Simulation summary

Calculations on MgBr<sub>2</sub>·9H<sub>2</sub>O (space group C2/c) with r2SCAN+rVV10 yield a compression modulus of 18 GPa.

With DFT (r2SCAN), we obtain for LaTa3O9 (space group P21/m) a Ta–O nearest-neighbor distance of 1.85 angstrom and a La–O nearest-neighbor distance of 2.49 angstrom.

With DFT (r2SCAN), we obtain for Ni3Pt4Si (space group I4/mmm) a net spin moment of 0.39 μ_B/atom.

With r2SCAN+rVV10, we obtain for Fm-3m ScSb(100) on Ima2 Sr2In2O5(100) a shortest distance across the interface of 1.85 angstrom.